Simulation summary

| Formula | Symmetry | System | Theory | Average volume per atom [Å3/atom] |
|---|---|---|---|---|
| Au<sub>2</sub>Ba<sub>2</sub>Pt | No. 64 | - | r2SCAN | 27 |
| BaSeSO6 | R3 | +0.8% biaxial strain in the (0001) plane | rVV10 | 23 |
| GaIn<sub>6</sub>Mg<sub>12</sub> | No. 148 | - | r2SCAN | 23 |
| HgMg3TeSe3 | R3m | - | PBEsol | 28 |